Calculations on Si2Sn (Fm-3m) with LAK yield a cell volume V of 279.4 Å³, a number of atoms in the cell of 12 and a volume per atom of 23.28 Å³.

Calculations on Li2NbSe4Ta (P-6m2) with r2SCAN+rVV10 yield a cell volume V of 143.7 Å³ and a number of atoms in the cell of 8.

Calculations on SrCa (P4/mmm) with PET-OMat-S (machine-learned potential) yield a cell volume V of 96.36 Å³ and a number of atoms in the cell of 2.

With r2SCAN meta-GGA, we obtain for Mg2Mn3O8 (C2/m) a cell volume V (26 atoms) of 261.0 Å³ and a volume per atom of 10.04 Å³.

With r2SCAN+rVV10, we obtain for CoF2 (cobalt(II) fluoride) (Pbcn) a cell volume V (12 atoms) of 135.2 Å³ and a volume per atom of 11.27 Å³.

Calculations on S6ScTm3 (Ia-3) with r2SCAN meta-GGA yield a cell volume V of 1886 Å³ and a number of atoms in the cell of 80.

With r2SCAN meta-GGA, we obtain for Al2Ga4N3P3 (R3) a cell volume V (hexagonal axes, 36 atoms) of 549.6 Å³ and a volume per atom of 15.27 Å³.

Calculations on In2CuAu3Sn3 (P3m1) with DFT (PBEsol) yield a cell volume V (9 atoms) of 202.4 Å³.

With DFT (PBEsol), we obtain for AlO6V2 (C2/m) a cell volume V (Z = 2) of 221.3 Å³ and a volume per atom of 12.29 Å³.

Calculations on AuO2Sb (R-3m) with MS0 yield a cell volume V (hexagonal axes) of 194.1 Å³, a number of formula units Z of 3 and a volume per atom of 16.18 Å³.

With r2SCAN+rVV10, we obtain for Ga2O11Si4 (P-1) a cell volume V (Z = 1) of 227.1 Å³.

Calculations on AuBaCaP (F-43m) with r2SCAN meta-GGA yield a cell volume V of 429.8 Å³, a number of atoms in the cell of 16 and a volume per atom of 26.86 Å³.

Calculations on AgInMn2O6 (C2/c) with PBE+U yield a cell volume V (40 atoms) of 502.0 Å³ and a volume per atom of 12.55 Å³.

Calculations on Al16As15GaS48 (Cm) with optB86b-vdW yield a cell volume V of 3470 Å³ and a number of atoms in the cell of 160.

Calculations on B6Mo2Ta (P6/mmm) with DFT (PBEsol) yield a cell volume V of 78.94 Å³ and a number of atoms in the cell of 9.

With DFT (PBE), we obtain for CaF2 (calcium fluoride) (I4_1/amd) a cell volume V of 222.7 Å³, a number of formula units Z of 4 and a volume per atom of 18.56 Å³.

Calculations on LuPPt (P-6m2) with r2SCAN meta-GGA yield a cell volume V (3 atoms) of 54.51 Å³ and a volume per atom of 18.17 Å³.

Calculations on Cl2Ga2La5O4Si2 (P-4m2) with r2SCAN+rVV10 yield a cell volume V (Z = 1) of 307.8 Å³ and a volume per atom of 20.52 Å³.

With EAM (force field), we obtain for Au2Cu3Ni4 (C2/m) a cell volume V (18 atoms) of 224.8 Å³.

Calculations on As3InSr4Te (Pbam) with r2SCAN+rVV10 yield a cell volume V (Z = 4) of 1145 Å³.

With r2SCAN meta-GGA, we obtain for CaPt5 (P6/mmm) a cell volume V (Z = 1) of 108.8 Å³ and a volume per atom of 18.13 Å³.

Calculations on Sm7Hg6Si2 (Cmmm) with r2SCAN meta-GGA yield a cell volume V of 768.3 Å³ and a number of atoms in the cell of 30.

Calculations on Ti3Nb2Zn (Cmmm) with r2SCAN meta-GGA yield a cell volume V of 200.1 Å³ and a number of formula units Z of 2.

Calculations on Ge4MnS5 (I4) with PET-OMat-S (machine-learned potential) (remark: not the ground state) yield a cell volume V of 406.2 Å³ and a number of formula units Z of 2.

Calculations on Rb2PtO2 (Immm) with HSE06 hybrid DFT yield a cell volume V (10 atoms) of 183.0 Å³.

Calculations on HfN4TiZr2 (Pmm2) with SevenNet-l3i5 (machine-learned potential) yield a cell volume V (8 atoms) of 91.89 Å³.

With r2SCAN+rVV10, we obtain for CaCr3Cs3I12Rb (R-3) a cell volume V (hexagonal axes) of 2356 Å³ and a number of atoms in the cell of 60.

With optB86b-vdW, we obtain for AlCuPt (Imm2) a cell volume V of 81.84 Å³, a number of atoms in the cell of 6 and a volume per atom of 13.64 Å³.

With r2SCAN meta-GGA, we obtain for SrScRhO4 (Pnma) a cell volume V of 336.0 Å³ and a number of atoms in the cell of 28.

With HSE06+D3, we obtain for Se6TiZr2 (P-31m) a cell volume V (Z = 1) of 222.4 Å³.

Calculations on CdO (cadmium oxide) (P6_3/mmc) with r2SCAN meta-GGA yield a cell volume V (Z = 2) of 52.61 Å³.

With r2SCAN+rVV10, we obtain for Ra(OH)2·3H2O (Pnma) a cell volume V of 520.8 Å³ and a number of atoms in the cell of 56.